{"formula": "CoNi4Zn5", "sg": "P4/mmm", "xc": "DFT (r2SCAN)", "volume-specific absorption cross-section σ_abs/V of a small sphere in H₂O (400–700 nm) [μm²/μm³]": 23, "volume-specific absorption cross-section σ_abs/V of a small sphere in H₂O (700–1350 nm) [μm²/μm³]": 5.1}
{"formula": "orthorhombic Y₆Ni₂Pt", "sg": "#71", "xc": "DFT (r2SCAN)", "volume-specific absorption cross-section σ_abs/V of a small sphere in H₂O (400–700 nm) [μm²/μm³]": 18, "volume-specific absorption cross-section σ_abs/V of a small sphere in H₂O (700–1350 nm) [μm²/μm³]": 5.2}
{"formula": "tetragonal TaFe₂Ni", "sg": "#123", "xc": "DFT (r2SCAN)", "volume-specific absorption cross-section σ_abs/V of a small sphere in H₂O (400–700 nm) [μm²/μm³]": 8.2, "volume-specific absorption cross-section σ_abs/V of a small sphere in H₂O (700–1350 nm) [μm²/μm³]": 3.4}
{"formula": "AgF", "sg": "Pmmn", "xc": "DFT (r2SCAN)", "volume-specific absorption cross-section σ_abs/V of a small sphere in H₂O (400–700 nm) [μm²/μm³]": 6.7, "volume-specific absorption cross-section σ_abs/V of a small sphere in H₂O (700–1350 nm) [μm²/μm³]": 0.96}
{"formula": "tetragonal SrCr₂P₂", "sg": "#139", "xc": "DFT (r2SCAN)", "volume-specific absorption cross-section σ_abs/V of a small sphere in H₂O (400–700 nm) [μm²/μm³]": 17, "volume-specific absorption cross-section σ_abs/V of a small sphere in H₂O (700–1350 nm) [μm²/μm³]": 11}
{"formula": "monoclinic Ag₄AuIn", "sg": "#12", "xc": "DFT (r2SCAN)", "volume-specific absorption cross-section σ_abs/V of a small sphere in H₂O (400–700 nm) [μm²/μm³]": 24, "volume-specific absorption cross-section σ_abs/V of a small sphere in H₂O (700–1350 nm) [μm²/μm³]": 1.4}
{"formula": "tetragonal Ca₂Cu₄GeP₃", "sg": "#115", "xc": "DFT (r2SCAN)", "volume-specific absorption cross-section σ_abs/V of a small sphere in H₂O (400–700 nm) [μm²/μm³]": 16, "volume-specific absorption cross-section σ_abs/V of a small sphere in H₂O (700–1350 nm) [μm²/μm³]": 6.7}
{"formula": "rhombohedral LaGe₃", "sg": "#166", "xc": "DFT (r2SCAN)", "volume-specific absorption cross-section σ_abs/V of a small sphere in H₂O (400–700 nm) [μm²/μm³]": 13, "volume-specific absorption cross-section σ_abs/V of a small sphere in H₂O (700–1350 nm) [μm²/μm³]": 3.7}
{"formula": "Ca3Mg2Zn9", "sg": "Immm", "xc": "DFT (r2SCAN)", "volume-specific absorption cross-section σ_abs/V of a small sphere in H₂O (400–700 nm) [μm²/μm³]": 15, "volume-specific absorption cross-section σ_abs/V of a small sphere in H₂O (700–1350 nm) [μm²/μm³]": 3.5}
{"formula": "La2PtO4", "sg": "I4/mmm", "xc": "DFT (r2SCAN)", "volume-specific absorption cross-section σ_abs/V of a small sphere in H₂O (400–700 nm) [μm²/μm³]": 3.6, "volume-specific absorption cross-section σ_abs/V of a small sphere in H₂O (700–1350 nm) [μm²/μm³]": 0.85}
{"formula": "In2Se", "sg": "I41/amd", "xc": "r2SCAN+rVV10", "volume-specific absorption cross-section σ_abs/V of a small sphere in H₂O (400–700 nm) [μm²/μm³]": 9.7, "volume-specific absorption cross-section σ_abs/V of a small sphere in H₂O (700–1350 nm) [μm²/μm³]": 3.7}
{"formula": "BiReO4", "sg": "Cmcm", "xc": "DFT (r2SCAN)", "volume-specific absorption cross-section σ_abs/V of a small sphere in H₂O (400–700 nm) [μm²/μm³]": 23, "volume-specific absorption cross-section σ_abs/V of a small sphere in H₂O (700–1350 nm) [μm²/μm³]": 16}